Computed values

Q: What does r2SCAN with HSE06 band edges give for nitrogen-site sulfur in hexagonal Sr₃Co(CN)₃ [P6₃/m] (remark: further charges may be stable)?
A: The unpaired-electron count n_unp at a net charge of +1 is 0.00, the unpaired-electron count n_unp at a net charge of -1 is 0.00 and the unpaired-electron count n_unp at a net charge of -2 is 1.

Task: estimate the DFT-r2SCAN result for orthorhombic CaMg₂Au₄ [Immm].
Answer: 450 nm reflectance 67 %, 550 nm reflectance 71 %, 633 nm reflectance 70 % and 650 nm reflectance 71 %

Task: estimate the DFT-r2SCAN result for trigonal CaNiIO₆ [P312].
Answer: average net Bader charge per Ca atom 1.69 e, average net Bader charge per Ni atom 1.48 e, average net Bader charge per I atom 3.62 e and average net Bader charge per O atom -1.13 e

Q: What does DFT-r2SCAN give for orthorhombic RbCaAsO₄ [Cmcm]?
A: The ΔHf is -2.23 eV atom⁻¹.

Q: What does DD-RSH-CAM give for arsenic on the sulfur site in tetragonal CuGa₂AsS₂ [I4̄m2] (remark: further charges may be stable)?
A: The acceptor ionization energy (−/0) is 1.11 eV and the acceptor level (−/0) below Ec is 0.38 eV.

Task: estimate the DFT-PBEsol result for orthorhombic BaCaZnTe₃ [Cmcm] (+4.5% shear strain between [001] and [100]).
Answer: computed band gap 1.11 eV

Q: What does DFT-r2SCAN give for tetragonal Zn₈Si [I4/mmm]?
A: The Im ε_inter at ħω = 3 eV is 12 and the Im ε_inter at ħω = 5 eV is 1.9.

Task: estimate the SOGGA result for Nb3C2 [P4/mbm] (on the lattice of Nb3B2).
Answer: near-Fermi-level density of states (DOS, window half-width ≈ 0.2 eV) 0.475 states/eV per atom

Task: estimate the r2SCAN+rVV10 result for triclinic La₇C₃I₁₀ [P1̄].
Answer: average net Bader charge per La atom 1.61 e, average net Bader charge per C atom -1.40 e and average net Bader charge per I atom -0.70 e

Q: What does r2SCAN+rVV10 give for orthorhombic HgCd₂S₃ [Cmc2₁]?
A: The vibrational Helmholtz energy A_vib at 50 K is 29 meV/atom, the vibrational Helmholtz energy A_vib at 100 K is 22 meV/atom, the vibrational Helmholtz energy A_vib at 200 K is -3 meV/atom, the vibrational Helmholtz energy A_vib at 298 K is -38 meV/atom, the vibrational Helmholtz energy A_vib at 600 K is -190 meV/atom and the vibrational Helmholtz energy A_vib at 1000 K is -450 meV/atom.

Q: What does DFT-r2SCAN give for tetragonal Sc₂Ni₄GaSi₃ [P4̄m2]?
A: The magnitude of CQ(Ga) is 15.6 MHz and the highest nuclear quadrupole resonance frequency of gallium is 7.81 MHz.

Q: What does linear response in r2SCAN give for ScPt3B [Cmm2]?
A: The electron-phonon coupling constant λ (r2SCAN) is 0.45.

Task: estimate the DFT-r2SCAN result for orthorhombic MnPd₄Au [Cmmm].
Answer: first-neighbor distance r(Mn–Pd) 2.77 angstrom, first-neighbor distance r(Pd–Au) 2.77 angstrom and shortest Pd–Pd bond length 2.77 angstrom

Task: estimate the DFT-r2SCAN result for ScHf2Pt2 [P4/mbm].
Answer: real relative permittivity (n² − k²) at 633 nm -4.1 and imaginary part of the dielectric function at 633 nm 20

Task: estimate the DFT-r2SCAN result for Rh5PdAl4 [P4/mmm].
Answer: bandwidth of hyperbolic dispersion 0.00 eV and average interband ε₂ between 800 and 2500 nm 38

Task: estimate the DFT-r2SCAN result for triclinic Ce₆Si₄S₁₇ [P1̄].
Answer: separation of the two highest valence bands in the VBM spin channel 0.00 eV and splitting between the highest spin-up and highest spin-down valence states 0.17 eV

Task: estimate the CHGNet 0.3.0+D3(BJ) (machine-learned potential) result for delta-GaSe [P6₃mc] (-1% uniaxial strain along [11-20]) (remark: without LO-TO splitting).
Answer: highest optical phonon frequency at Γ 211 cm^-1
Experiment gives unstrained GaSe (ε, P-6m2) a highest zone-centre phonon of 308 cm⁻¹ (298 K, A1' mode, Raman).

Q: What does DFT-r2SCAN give for the (11-20) surface of Sc2CuGa3 [P3m1] (4.2 Å film)?
A: The specific surface energy is 1.53 J/m².

Task: estimate the r2SCAN with HSE06 band edges result for interstitial Ta in B-Ta2O5 [C2/c] (remark: further charges may be stable).
Answer: zero-phonon line (ZPL) for hole capture at q = +3 3.52 eV, lattice relaxation energy for hole capture by the +3 charge state 0.88 eV, ⟨ħω⟩ (h⁺ capture, initial q = +3) 64 meV, S (Huang–Rhys, lower bound) for h⁺ capture at q = +3 13.8, classical activation barrier to radiationless hole capture at a centre of charge +3 1.97 eV and PL peak position for radiative hole capture by the +3 charge state 2.64 eV

Task: estimate the r2SCAN+U result for Na3TiF6 [P21/c] (remark: the magnetic order is undecided).
Answer: magnetization M 0.10 μB per atom

Q: What does DFT-r2SCAN give for monoclinic GdCr₂SbO₆ [Pc]?
A: The volume per atom is 11.4 Å³/atom.

Task: estimate the SevenNet-l3i5+D3(BJ) (machine-learned potential) result for Bi2S2BrCl [Pmm2] (remark: doubtful: it relaxed to a cell whose proportions differ from the given one's by over 8%).
Answer: highest zone-center phonon frequency of the computed cell 274.9 cm^-1

Task: estimate the DFT-r2SCAN result for rhombohedral Ca₈LaPt₆ [R3̄].
Answer: bandwidth of hyperbolic dispersion 0.00 eV and average interband ε₂ between 800 and 2500 nm 34

Task: estimate the DFT-r2SCAN result for MgNb2Pt9 [P4/mmm].
Answer: ΔHf -0.71 eV atom⁻¹

Task: estimate the rev-vdW-DF2+SOC result for tetragonal ZrTa₂Fe₃ [P4/mmm].
Answer: near-Fermi-level density of states (DOS, window half-width ≈ 0.2 eV) 0.807 states/eV per atom, max. atomic spin moment ms 0.841 Bohr magnetons and maximum absolute m_orb over all atomic sites 0.026 Bohr magnetons

Q: What does DFT-r2SCAN give for orthorhombic Sc₆CoNi₅ [Cmmm]?
A: The electronic density of states at the Fermi level N(EF) is 0.52 per eV per atom.

Q: What does DFT-r2SCAN give for hexagonal Nd₃MnGaS₇ [P6₃]?
A: The heat capacity per unit mass at constant volume and 298 K is 0.352 J/(g K).

Q: What does DFT-r2SCAN give for orthorhombic PdPt₃Zn₇ [Cmcm]?
A: The ρ × λ (worst axis) is 19.1 ×10⁻¹⁶ Ω m².

Q: What does DFT-r2SCAN give for Rb3NpF6 [C2]?
A: The volume magnetization μ0M is 0.21 T.

Q: What does DFT-r2SCAN give for hexagonal Sr₃Ga₂Al₃ [P6₃/mmc]?
A: The volume per atom is 25.4 Å³/atom.

Task: estimate the DFT-r2SCAN result for tetragonal CrFe₅Al₂ [I4/mmm] (remark: elastically unstable).
Answer: density 6.39 g cm⁻³

Q: What does DFT-r2SCAN give for hexagonal YScPt₄In₂ [P6̄m2]?
A: The volume per atom is 19.4 Å³/atom.